First-principles data

compound; symmetry; theory; result
Sr2Au4Zn3Sn; P-4m2; r2SCAN meta-GGA; "E_hull 27 meV/atom; cohesive energy 3.06 eV per atom; Fermi-level density of states 0.35 per eV per atom; bare Sommerfeld coefficient 8.2 mJ/(mol K²); ρ_calc 9.60 g/cm³; formation energy with SOC -0.574 eV per atom"
V6CoRh; Pm-3; r2SCAN meta-GGA; "E_hull 11 meV/atom; cohesive energy 5.03 eV per atom; Fermi-level density of states 0.57 per eV per atom; bare Sommerfeld coefficient 10.64 mJ/(mol K²); ρ_calc 7.55 g/cm³"
KPtF6; R-3m; r2SCAN meta-GGA; "E_hull 0.0 meV/atom; cohesive energy 3.40 eV per atom; Fermi-level density of states 0.62 per eV per atom; bare Sommerfeld coefficient 11.76 mJ/(mol K²); ρ_calc 4.88 g/cm³; formation energy with SOC -1.972 eV per atom"
ScMg4Rh5; P4/mmm; r2SCAN meta-GGA; "E_hull 16 meV/atom; cohesive energy 4.42 eV per atom; Fermi-level density of states 0.43 per eV per atom; bare Sommerfeld coefficient 10.0 mJ/(mol K²); ρ_calc 7.22 g/cm³"
Ti5WZn2; I4/mmm; r2SCAN meta-GGA; "E_hull 37 meV/atom; cohesive energy 4.40 eV per atom; Fermi-level density of states 0.93 per eV per atom; bare Sommerfeld coefficient 17.60 mJ/(mol K²); ρ_calc 7.16 g/cm³; formation energy with SOC -0.107 eV per atom"
K3Ba2CeO6; C2/m; r2SCAN meta-GGA; "E_hull 55 meV/atom; cohesive energy 4.69 eV per atom; Fermi-level density of states 0.89 per eV per atom; bare Sommerfeld coefficient 25.2 mJ/(mol K²); ρ_calc 4.45 g/cm³"
CaAu4Ga2; I4/mmm; r2SCAN meta-GGA; "E_hull 68 meV/atom; cohesive energy 3.50 eV per atom; Fermi-level density of states 0.30 per eV per atom; bare Sommerfeld coefficient 4.97 mJ/(mol K²); ρ_calc 12.31 g/cm³; formation energy with SOC -0.441 eV per atom"
VNiRh2; P4/mmm; r2SCAN meta-GGA; "E_hull 6 meV/atom; cohesive energy 5.40 eV per atom; Fermi-level density of states 0.48 per eV per atom; bare Sommerfeld coefficient 4.56 mJ/(mol K²); ρ_calc 10.31 g/cm³"
Nb6Mo5Fe; Immm; r2SCAN meta-GGA; "E_hull 36 meV/atom; cohesive energy 6.03 eV per atom; Fermi-level density of states 0.58 per eV per atom; bare Sommerfeld coefficient 16.4 mJ/(mol K²); ρ_calc 9.23 g/cm³"
Ce2PmSm3N6; C2/m; r2SCAN meta-GGA; "E_hull 0.0 meV/atom; Fermi-level density of states 0.39 per eV per atom; bare Sommerfeld coefficient 11.0 mJ/(mol K²); ρ_calc 8.19 g/cm³; net magnetic moment excluding the Pm and Sm 4f moments 0.00 μB per formula unit"
Hf6MnBi2; P-62m; r2SCAN meta-GGA; "E_hull 36 meV/atom; cohesive energy 5.31 eV per atom; Fermi-level density of states 0.39 per eV per atom; bare Sommerfeld coefficient 8.19 mJ/(mol K²); ρ_calc 13.08 g/cm³; formation energy with SOC -0.185 eV per atom"
Heusler Pd2ZrAl; -; r2SCAN meta-GGA; "E_hull 27 meV/atom; cohesive energy 5.20 eV per atom; Fermi-level density of states 0.64 per eV per atom; bare Sommerfeld coefficient 6.08 mJ/(mol K²); ρ_calc 8.30 g/cm³"
Mg2ZnGa3; Fmmm; r2SCAN meta-GGA; "E_hull 57 meV/atom; cohesive energy 2.33 eV per atom; Fermi-level density of states 0.29 per eV per atom; bare Sommerfeld coefficient 4.08 mJ/(mol K²); ρ_calc 4.99 g/cm³"
V6AlAs; Pm-3; r2SCAN meta-GGA; "E_hull 50 meV/atom; cohesive energy 4.66 eV per atom; Fermi-level density of states 1.24 per eV per atom; bare Sommerfeld coefficient 23.36 mJ/(mol K²); ρ_calc 6.33 g/cm³"
Nb2AuZn; P21/m; r2SCAN meta-GGA; "E_hull 108 meV/atom; cohesive energy 4.54 eV per atom; Fermi-level density of states 0.82 per eV per atom; bare Sommerfeld coefficient 7.68 mJ/(mol K²); ρ_calc 11.13 g/cm³; formation energy with SOC -0.120 eV per atom"
K2PdF8; C2/m; r2SCAN meta-GGA; "E_hull 99 meV/atom; cohesive energy 2.99 eV per atom; Fermi-level density of states 0.80 per eV per atom; bare Sommerfeld coefficient 20.8 mJ/(mol K²); ρ_calc 2.88 g/cm³"
TaNbAuC; R3m; r2SCAN meta-GGA; "E_hull 44 meV/atom; cohesive energy 6.82 eV per atom; Fermi-level density of states 0.65 per eV per atom; bare Sommerfeld coefficient 6.12 mJ/(mol K²); ρ_calc 13.51 g/cm³; formation energy with SOC -0.475 eV per atom"
YMg3Pd4; P4/mmm; r2SCAN meta-GGA; "E_hull 24 meV/atom; cohesive energy 3.95 eV per atom; Fermi-level density of states 0.31 per eV per atom; bare Sommerfeld coefficient 5.92 mJ/(mol K²); ρ_calc 7.05 g/cm³"
Tm3Cu4Si4; Immm; r2SCAN meta-GGA; "E_hull 0.0 meV/atom; Fermi-level density of states 0.20 per eV per atom; bare Sommerfeld coefficient 5.2 mJ/(mol K²); ρ_calc 8.19 g/cm³"
PdRhTe; Pnma; r2SCAN meta-GGA; "E_hull 20 meV/atom; cohesive energy 4.24 eV per atom; Fermi-level density of states 0.53 per eV per atom; bare Sommerfeld coefficient 3.72 mJ/(mol K²); ρ_calc 10.23 g/cm³; formation energy with SOC -0.285 eV per atom"
HfCrGe; Pnma; r2SCAN meta-GGA; "E_hull 12 meV/atom; cohesive energy 5.09 eV per atom; Fermi-level density of states 0.55 per eV per atom; bare Sommerfeld coefficient 3.90 mJ/(mol K²); ρ_calc 10.07 g/cm³; formation energy with SOC -0.509 eV per atom"
CoAg2Zn5; I4/mmm; r2SCAN meta-GGA; "E_hull 36 meV/atom; cohesive energy 2.25 eV per atom; Fermi-level density of states 0.21 per eV per atom; bare Sommerfeld coefficient 4.00 mJ/(mol K²); ρ_calc 8.79 g/cm³"
Mg2Ag5Al; Pbam; r2SCAN meta-GGA; "E_hull 10 meV/atom; cohesive energy 2.81 eV per atom; Fermi-level density of states 0.25 per eV per atom; bare Sommerfeld coefficient 4.72 mJ/(mol K²); ρ_calc 7.43 g/cm³"
La8IrGe2; C2/m; r2SCAN meta-GGA; "E_hull 83 meV/atom; cohesive energy 4.75 eV per atom; Fermi-level density of states 0.80 per eV per atom; bare Sommerfeld coefficient 20.7 mJ/(mol K²); ρ_calc 6.64 g/cm³; formation energy with SOC -0.537 eV per atom"
La2ScSn; P4/mmm; r2SCAN meta-GGA; "E_hull 113 meV/atom; cohesive energy 4.26 eV per atom; Fermi-level density of states 1.22 per eV per atom; bare Sommerfeld coefficient 11.56 mJ/(mol K²); ρ_calc 6.28 g/cm³; formation energy with SOC -0.471 eV per atom"
Mg10ZnIn6; P-31m; r2SCAN meta-GGA; "E_hull 62 meV/atom; cohesive energy 2.01 eV per atom; Fermi-level density of states 0.41 per eV per atom; bare Sommerfeld coefficient 16.7 mJ/(mol K²); ρ_calc 4.28 g/cm³"
YV2Si2; I4/mmm; r2SCAN meta-GGA; "E_hull 37 meV/atom; cohesive energy 5.23 eV per atom; Fermi-level density of states 0.38 per eV per atom; bare Sommerfeld coefficient 4.45 mJ/(mol K²); ρ_calc 4.92 g/cm³"
LaYNi4Sn2; P-6m2; r2SCAN meta-GGA; "E_hull 71 meV/atom; cohesive energy 4.62 eV per atom; Fermi-level density of states 0.68 per eV per atom; bare Sommerfeld coefficient 12.88 mJ/(mol K²); ρ_calc 7.71 g/cm³; formation energy with SOC -0.471 eV per atom"
SrAgTe2S4; I-42m; r2SCAN meta-GGA; "E_hull 107 meV/atom; cohesive energy 3.18 eV per atom; Fermi-level density of states 0.23 per eV per atom; bare Sommerfeld coefficient 4.32 mJ/(mol K²); ρ_calc 4.94 g/cm³; formation energy with SOC -0.550 eV per atom"
Pd2Pt7GaSb2; Cmmm; r2SCAN meta-GGA; "E_hull 79 meV/atom; cohesive energy 4.95 eV per atom; Fermi-level density of states 0.71 per eV per atom; bare Sommerfeld coefficient 20.0 mJ/(mol K²); ρ_calc 15.9 g/cm³; formation energy with SOC -0.266 eV per atom"
Zr4Co2In3Sn2; P2/m; r2SCAN meta-GGA; "E_hull 55 meV/atom; cohesive energy 4.58 eV per atom; Fermi-level density of states 0.45 per eV per atom; bare Sommerfeld coefficient 11.7 mJ/(mol K²); ρ_calc 7.88 g/cm³; formation energy with SOC -0.405 eV per atom"
MgPd2Si2; Fmmm; r2SCAN meta-GGA; "E_hull 67 meV/atom; cohesive energy 4.34 eV per atom; Fermi-level density of states 0.34 per eV per atom; bare Sommerfeld coefficient 4.05 mJ/(mol K²); ρ_calc 5.96 g/cm³"